We ran PBEsol on Cu$_2$SnS$_2$Se [Cmc2$_1$, orthorhombic] and found that its formation energy per atom is -0.33 eV atom⁻¹.